DFT results

r2SCAN shifted to the HSE06 gap predicts that tetragonal NaAgCu2F8 in I-4, tetragonal has a n(0) of 2.90, an ion-clamped dielectric constant of 8.42, a birefringence in the long-wavelength limit of 1.812, an optical anisotropy Δn (589 nm) of 0.493, a direct absorption onset at α = 1 μm⁻¹ of 1.16 eV and a calculated optical absorption onset relative to Eg of 0.00 eV. r²SCAN predicts that rhombohedral strontium zirconate in R-3c, rhombohedral has a calculated lowest direct band-gap energy E_dir of 4.331 eV. r2SCAN+SOC predicts that rhombohedral ScCr2GeS6 in R3, rhombohedral has a spin contribution to the magnetization of 0.33 T. r²SCAN gives cubic Ni4Zn9 in I-43m, cubic a first-neighbor distance r(Ni–Zn) of 2.47 Å. GGA-PBEsol gives tetragonal Au4Cu3Li in I4/mmm, tetragonal (remark: doubtful) a lattice parameter a of 3.963 Å and a cell length c of 14.49 Å. HSE gives orthorhombic Hg2Zn3S2Te3 in Imm2, orthorhombic a calculated lowest direct band-gap energy E_dir of 0.702 eV. r2SCAN+SOC gives rhombohedral BaCuZnSn in R3m, rhombohedral (at the lattice parameters of BaCuZnAl) a calculated band gap of 0.0 eV. HSE06+D3 gives triclinic C4H20B4Cl2N2O6 in P-1, triclinic (ε_[010] = +0.8%, uniaxial) a calculated lowest direct band-gap energy E_dir of 5.456 eV. r²SCAN gives trigonal TlInGeF6 in P3m1, trigonal a hull distance of 81 meV/atom, an atomization energy per atom of 3.91 eV atom⁻¹, a ρ of 5.81 g/cm3 and an E_form (SOC) of -2.371 eV atom⁻¹. HSE06+SOC gives orthorhombic antimony selenide in Fdd2, orthorhombic an intrinsic Saa(300 K) of -159 uV/K, an intrinsic Saa(600 K) of -110 uV/K, an intrinsic Saa(900 K) of -123 uV/K, an undoped thermopower at 300 K with ∇T along b of -58 uV/K, an undoped thermopower at 600 K with ∇T along b of -33 uV/K and an undoped thermopower at 900 K with ∇T along b of -34 uV/K. r²SCAN gives rhombohedral rhodium in R-3m, rhombohedral (remark: metallic, and in good metals electrons carry most of the heat) an electronic heat conductivity λe at 300 K by the Wiedemann–Franz–Lorenz law of 75 W m⁻¹ K⁻¹, a bulk/shear modulus ratio of 2.20, a P-wave velocity VP of 6.04 km s⁻¹, a transverse wave speed cT of 3.21 km s⁻¹, an average elastic wave velocity vm of 3.59 km s⁻¹, a Debye temp. of 446 K and a lower limit of lattice thermal conductivity of 1.2 W m⁻¹ K⁻¹. In experiments on Rh (Fm-3m), the longitudinal speed of sound is 6 km/s, the transverse speed of sound is 3470 m/s and the Debye temperature is 480 K (low-temperature value). r²SCAN predicts that tetragonal Al2BiAs in I-42d, tetragonal (carriers: holes, per-atom: 0.1) has a r2SCAN Tc for p-type doping of 0.1 holes per atom of 3.5 K, a superconducting Tc from an anisotropic r2SCAN calculation at a hole concentration of 0.1 per atom of 3.5 K, a r2SCAN λep at a hole doping of 0.1 h⁺/atom of 0.67 and an Allen–Dynes log-average phonon frequency (0.1 holes/atom, r2SCAN) of 11.7 meV. r2SCAN shifted to the HSE06 gap predicts that LiSr3TaO6 in R-3c has a direct absorption onset at α = 1 μm⁻¹ of 5.62 eV, a calculated optical absorption onset relative to Eg of 0.22 eV, a direct absorption onset at α = 10 μm⁻¹ of 5.88 eV, a 589 nm absorption coefficient due to k-conserving transitions of 0.00 per μm and a limiting efficiency of a 0.5-micrometre-thick solar cell based on the direct absorption spectrum of 0.0 %. r²SCAN predicts that brannerite-type zinc metavanadate (100) (top layer half a layer of Zn, then O, from the bulk band edges) has a surface electron affinity χ of 5.0 eV. r²SCAN gives monoclinic WNi3Rh in P2_1/m, monoclinic an average Bader volume per W atom of 13.3 Å3, an average Bader volume per Ni atom of 10.9 Å3 and an average Bader volume per Rh atom of 14.5 Å3. HSE predicts that orthorhombic K4IBrCl2F4 in Amm2, orthorhombic has a calculated band gap of 3.2 eV.